Calculated properties

| compound | space group | theory | vibrational entropy (50 K) [J/(mol K)] | vibrational entropy (100 K) [J/(mol K)] | vibrational entropy (200 K) [J/(mol K)] | vibrational entropy (298 K) [J/(mol K)] | vibrational entropy (600 K) [J/(mol K)] | vibrational entropy (1000 K) [J/(mol K)] | observed |
|---|---|---|---|---|---|---|---|---|---|
| InAlMoO₆ | P4₂nm, #102 | r2SCAN | 6.3 | 29.7 | 89.1 | 146.7 | 277.2 | 385.2 | - |
| Hf2Se3S | P-3m1 | r²SCAN+rVV10 | 28.2 | 78.6 | 160.2 | 214.8 | 316.2 | 391.8 | - |
| MgVO₂ | R3̄m, #166 | r²SCAN+U | 0.8 | 7.6 | 33.6 | 60.4 | 120.4 | 168.8 | - |
| CeHf3O8 | P1 | r2SCAN | 16 | 60 | 157 | 241 | 422 | 569 | - |
| rhombohedral tricalcium silicate (Ca3SiO5) | - | r2SCAN | 7.2 | 36.0 | 107.1 | 167.4 | 299.7 | 407.7 | standard entropy 168.6 J/(mol K) (hatrurite, 298 K) |
| D022 vanadium trialuminide (VAl3) | - | r2SCAN | 1.6 | 12.8 | 48.8 | 80.0 | 144.0 | 193.6 | - |
| cesium hexafluoroarsenate (CsAsF₆) | R3̄, #148 | r2SCAN | 48.8 | 100.0 | 175.2 | 233.6 | 356.0 | 453.6 | - |
| Ca2Mg(PO4)2·2H2O | P-1 | r2SCAN | 10 | 53 | 162 | 256 | 484 | 688 | - |
| Ba2Ti4O9F2 | C2/m | r2SCAN | 22 | 83 | 224 | 345 | 604 | 811 | - |
| ScRh₃C | Pm3̄m, #221 | r2SCAN | 13.5 | 49.0 | 108.0 | 149.5 | 231.0 | 293.0 | - |
| cadmium disulfate (CdS₂O₇) | P2₁/c, #14 | r2SCAN | 25 | 67 | 139 | 196 | 328 | 442 | - |
| SrB₂C₂ | I4/mcm, #140 | r2SCAN | 3.5 | 15.0 | 41.0 | 64.5 | 125.5 | 181.0 | - |
| Nb₃Ni₃C | Fd3̄m, #227 | r2SCAN | 15.4 | 61.6 | 142.8 | 200.9 | 314.3 | 401.1 | - |
| FrGeCl₃ | R3m, #160 | r²SCAN+rVV10 | 55.5 | 112.5 | 187.5 | 234.5 | 320.0 | 383.5 | - |
| Er₄YAl₁₅ | R3̄m, #166 | r2SCAN | 32 | 142 | 374 | 548 | 878 | 1130 | - |
| vaterite-type erbium orthoborate (ErBO3) | C2/c, #15 | r2SCAN | 4.5 | 18.0 | 47.5 | 75.0 | 140.5 | 198.0 | - |
| Ta₃Al₃C | Fd3̄m, #227 | r2SCAN | 11.9 | 48.3 | 117.6 | 172.2 | 282.1 | 368.9 | - |
| orthorhombic neodymium chromite (NdCrO3) | - | r²SCAN+U | 5.5 | 21.5 | 59.5 | 94.0 | 169.5 | 230.5 | - |
| BaSnS₂ | P2₁/c, #14 | r²SCAN+rVV10 | 25.6 | 62.4 | 117.6 | 154.0 | 222.0 | 272.4 | - |
| InGaAlSb₃ | Imm2, #44 | r²SCAN+rVV10 | 37.2 | 91.2 | 172.8 | 228.0 | 329.4 | 405.0 | - |
| Cu₂HgGeTeSe₃ | Cm, #8 | r²SCAN+rVV10 | 60.0 | 139.2 | 254.4 | 328.8 | 464.8 | 566.4 | - |
| La(HCO2)3 | R3m | r2SCAN | 17 | 64 | 153 | 218 | 363 | 493 | - |
| Cu(HSeO₃)₂·2H₂O | P2₁/c, #14 | r²SCAN+rVV10 | 24 | 78 | 184 | 272 | 473 | 648 | - |
| Be₂(AsO₄)(OH)·2H₂O | P2₁/c, #14 | r²SCAN+rVV10 | 12 | 44 | 111 | 177 | 340 | 491 | - |